We ran r2SCAN on Sc4Ni2RuGa [R-3m] and found that its permittivity at 633 nm (ε1) is 3.8 and its permittivity at 633 nm (ε2) is 10.